r²SCAN+rVV10, quasi-harmonic to first order gives K$_{2}$NaInSb$_{2}$ (space group Cmce) a mean linear thermal expansion coefficient at 300 K from r2SCAN of 23.1 ppm/°C, a mode-averaged Grüneisen parameter at 300 K calculated with the r²SCAN functional of 1.28 and a r2SCAN thermal pressure coefficient at 300 K of 1.54 MPa/K.